Experiment gives unstrained O3RuSr (perovskite, Pnma) an ordered moment of 1.4 μB (for Ru, neutron diffraction). WC gives O3RuSr (I4/mcm, No. 140) (-0.5% biaxial strain in the (110) plane) a density of states within about 0.2 eV of the Fermi level of 0.538 states/eV per atom, a spin polarisation near the Fermi level of -14.23 % and a largest spin moment on one atom of 1.003 μB.
HSE06 hybrid DFT predicts that AlCu2Ni (P4/mmm, No. 123) has a density of states within about 0.2 eV of the Fermi level of 0.297 states/eV per atom and a mean Fermi velocity of 8.865 10⁵ m/s.
r2SCAN meta-GGA gives VCrPt6 (P4/mmm) a density of states within about 0.2 eV of the Fermi level of 1.010 states/eV per atom, a spin polarisation near the Fermi level of 47.27 % and a largest spin moment on one atom of 3.391 μB.
r2SCAN meta-GGA gives CrIr6Zr (P4/mmm, No. 123) (on the lattice of TaCrIr6) a density of states within about 0.2 eV of the Fermi level of 0.698 states/eV per atom, a spin polarisation near the Fermi level of 24.06 % and a largest spin moment on one atom of 2.263 μB.
DFT (PBEsol) gives a (101)-oriented HfNi5Sc4 surface (P4/mmm, No. 123) (9.2 Å film) a density of states within about 0.2 eV of the Fermi level of 0.734 states/eV per atom.
DFT (PBEsol) gives a (0001)-oriented Cu3In2 surface (P-3m1, No. 164) (21.5 Å film) (remark: doubtful) a density of states within about 0.2 eV of the Fermi level of 0.328 states/eV per atom.
DFT (PBEsol) predicts that MgSc3Rh3Zn2 (Amm2) has a density of states within about 0.2 eV of the Fermi level of 0.638 states/eV per atom.
HSE06 hybrid DFT gives IrLaScSr2 (P4/mmm, No. 123) a density of states within about 0.2 eV of the Fermi level of 0.867 states/eV per atom, a shear modulus (Hill average) of 17.97 GPa, a Young's modulus (Hill average) of 46.32 GPa, an elastic constant C11 of 64.10 GPa, an elastic constant C12 of 12.14 GPa and an elastic constant C13 of 21.79 GPa.
r2SCAN+rVV10 gives AlCoPtTi (F-43m, No. 216) (+2.4% uniaxial strain along [001]) a density of states within about 0.2 eV of the Fermi level of 0.205 states/eV per atom, a mean Fermi velocity of 2.837 10⁵ m/s, a spin polarisation near the Fermi level of 79.31 % and a largest spin moment on one atom of 1.687 μB.
OFR2 gives MoPt2 (Immm, No. 71) (-1% uniaxial strain along [010]) a density of states within about 0.2 eV of the Fermi level of 0.618 states/eV per atom, a mean Fermi velocity of 5.236 10⁵ m/s, an energy relative to the unstrained cell of 1.307 meV/atom and a uniaxial stress, positive in tension of -2.716 GPa.
DFT (PBEsol) gives GaLa4Zn2 (R-3m, No. 166) a density of states within about 0.2 eV of the Fermi level of 1.062 states/eV per atom, a shear modulus (Hill average) of 13.83 GPa, a Young's modulus (Hill average) of 37.44 GPa, an elastic constant C11 of 64.59 GPa, an elastic constant C12 of 43.40 GPa and an elastic constant C13 of 20.43 GPa.
WC gives BaGaMg (P4/nmm, No. 129) a density of states within about 0.2 eV of the Fermi level of 0.766 states/eV per atom.